Sn2BiTaO6 [#225] by MACE-MPA-0 (machine-learned potential) -> cell volume 626.3 Å³, number of formula units Z 4
cubic HfO2 [Fm-3m] by PBE -> cell volume (Z = 4) 128.6 Å³
Cs2LiAlAs2 [Ibam] by r²SCAN+rVV10 -> cell volume 682.8 Å³, number of formula units Z 4, volume per atom 28.45 Å³
KBaI3 [#63] by r²SCAN+rVV10 -> cell volume 929.6 Å³, number of formula units Z 4
nickel digermanide (NiGe2) [#225] by LDA -> cell volume 176.6 Å³, number of atoms in the cell 12
Rh5CoAl6 [#65] by r2SCAN -> cell volume 310.0 Å³, number of formula units Z 2
La2SbO2 [#139] by r2SCAN -> cell volume 230.0 Å³, number of formula units Z 2
Ca2AlAsO6 [#225] by PBEsol -> cell volume 403.6 Å³, number of atoms in the cell 40
Pd6CoNi2Sn3 [#12] by r2SCAN -> cell volume (Z = 2) 364.2 Å³
TiGe2 [Cmcm] by r2SCAN -> cell volume (12 atoms) 192.8 Å³
HfTi4C2N3 [#107] by SevenNet-l3i5 (machine-learned potential) -> cell volume 206.7 Å³, number of atoms in the cell 20
dolomite calcium magnesium carbonate [#148] by SCAN -> cell volume (hexagonal axes) 315.9 Å³, number of formula units Z 3